Computed values

Crystal & Space group & Theory & Result \\
\hline
Zr2Ir2Zn & Immm & r²SCAN & imaginary part of the interband dielectric function at 3 eV 15; imaginary part of the interband dielectric function at 5 eV 12 \\
Cu3Au (111)/La2SiO5 (−101) (X1 oxyorthosilicate structure) interface & - & r2SCAN+rVV10 with HSE06 band edges & Schottky barrier Φn 3.04 eV \\